Compound & Symmetry & Case & Method & Remark & Result \\
\hline
hexagonal strontium nickelate & - & neutral missing Ni atom, Ni-rich & r2SCAN+U & Another defect let the crystal relax to a form that is 13 meV per atom lower, so the crystal is unstable at 0 K, and these numbers are for the undistorted form & change in total magnetic moment 0.0 Bohr magnetons \\
Ra2MgPuO6 & Fm-3m & - & HSE06 & - & calculated smallest direct gap 2.70 eV \\
La6SnO12 & P-1 & - & r²SCAN & - & electric field gradient Vzz at Sn 8.75 ×10²¹ V/m²; asymmetry parameter η of the Sn EFG tensor 0.14 \\
anatase titanium(IV) oxide & I41/amd & +3% shear strain between [100] and [001] & PET-MAD-S 1.6 (machine-learned potential) & - & strain energy 1.247 meV atom⁻¹; shear component of the stress tensor 1.244 GPa \\
CuCo2Al3 & I4/mmm & - & revTPSS & - & D(E) averaged from about 0.4 eV below to about 0.4 eV above EF 0.494 states/eV per atom \\
F-43m BeTe(110) on I-42d ZnSnAs2(110) & - & - & r2SCAN+rVV10 & not checked against measurements & VBO (BeTe − ZnSnAs2) -0.38 eV; CBO (BeTe − ZnSnAs2) 1.38 eV \\
fct iron platinum & - & V as a dilute alloying solute & r²SCAN & it replaces Fe; with a chemical potential of -0.43 eV for the replaced atom & heat of solution ΔH_sol from the pure element -1.39 eV \\
Pb3SnSe3S & Cm & - & HISS & - & E_mix (ref. Pb3SnS4 and Pb3SnSe4, both C2/m) 3.732 meV atom⁻¹ \\
ZnMnCr4Se8 & F-43m & - & r²SCAN & - & convex hull distance ΔE_hull 0.0 meV atom⁻¹; cohesive energy 3.66 eV atom⁻¹; calculated density 5.36 g/cm^3 \\
Sc4MgAg & P4/mmm & - & r²SCAN & - & ħω_p 3.12 eV; rms band velocity at the Fermi level 3.57 ×10⁵ m/s; ρλ 19.0 ×10⁻¹⁶ Ω m²; ħω_p,min 2.57 eV; maximum plasma energy ħω_p 3.37 eV; resistivity scaling figure of merit ρλ for the best axis 16.6 ×10⁻¹⁶ Ω m² \\
Au2InSn & Pm & Pm order with 0% unlike pairs & GGA-PBEsol & doubtful & ΔE relative to the R3m configuration 10.60 meV atom⁻¹ \\
C5H9NO6S & P-1 & - & r2SCAN with spin–orbit coupling & - & bandgap (r2SCAN, SOC included) 3.41 eV \\